First-principles data

Tl₄Al₃Ge₃O₁₂Br [P4̄3n]; r2SCAN; conventional cell volume (46 atoms) 893.8 Å³; volume per atom 19.43 Å³
MgIr₂Si [Fm3̄m]; r2SCAN; conventional cell volume (16 atoms) 213.6 Å³
Cs₂S [Fm3̄m]; r2SCAN; conventional cell volume (12 atoms) 543.4 Å³
Y₂PN₂ [I4/mmm]; MACE-MPA-0 (machine-learned potential); conventional cell volume (Z = 2) 176.9 Å³
YZn₂Al₂ [I4/mmm]; LDA; conventional cell volume (10 atoms) 172.2 Å³; volume per atom 17.22 Å³
RhPd₅Au₃ [Imm2]; r2SCAN; conventional cell volume (Z = 2) 283.8 Å³
AgNaO [P4/mmm]; SevenNet-0 (machine-learned potential); conventional cell volume (3 atoms) 48.78 Å³; volume per atom 16.26 Å³
CuVO₃ [R3c]; r2SCANh; conventional cell volume (hexagonal axes, Z = 6) 297.0 Å³
Cd2Hg2ZnTe5 [R3m]; PBEsol; conventional cell volume (hexagonal axes) 1017 Å³; number of formula units Z 3
CuWN2 [P63/mmc]; PET-OMat-S (machine-learned potential); conventional cell volume 81.20 Å³; number of formula units Z 2
BaSrScTaO₆ [F4̄3m]; PBEsol; conventional cell volume (40 atoms) 535.8 Å³
Nb₃RuCN₂ [Imm2]; r2SCAN+SOC; conventional cell volume 164.4 Å³; number of formula units Z 2; volume per atom 11.74 Å³
SrMg2Te3 [P-3m1]; WC; conventional cell volume 174.3 Å³; number of atoms in the cell 6
Fr2PdBr6 [Fm-3m]; r2SCAN+rVV10; conventional cell volume (36 atoms) 1229 Å³
In₂O₃ [C2/m]; MACE-MPA-0 (machine-learned potential); conventional cell volume 382.3 Å³; number of formula units Z 6; volume per atom 12.74 Å³
LiAgO [F-43m]; HSE06; conventional cell volume (12 atoms) 152.7 Å³
Mg2Ni3Si [R-3m]; MS-PBEl; conventional cell volume (hexagonal axes, 18 atoms) 234.9 Å³
Cs2Ag2SnTe4 [P42/mcm]; PBE; conventional cell volume 731.9 Å³; number of formula units Z 2
Bi2NiAlO6 [R3]; PET-OMat-S (machine-learned potential); conventional cell volume (hexagonal axes, 30 atoms) 365.1 Å³
SnGeSTe [R3m]; rev-vdW-DF2; conventional cell volume (hexagonal axes) 315.9 Å³; number of formula units Z 3
NbZr3Ti2N6 [P-3m1]; r2SCAN+SOC; conventional cell volume (Z = 1) 131.8 Å³; volume per atom 10.98 Å³
MoC₂ [P321]; r2SCAN; conventional cell volume (Z = 21) 559.4 Å³; volume per atom 8.880 Å³
BiSbSeTe₂ [R3m]; PET-MAD-S 1.6+D3(BJ) (machine-learned potential); conventional cell volume (hexagonal axes, Z = 3) 476.1 Å³; volume per atom 31.74 Å³
Na₂HfF₆ [Immm]; SevenNet-l3i5 (machine-learned potential); conventional cell volume (Z = 2) 230.3 Å³; volume per atom 12.80 Å³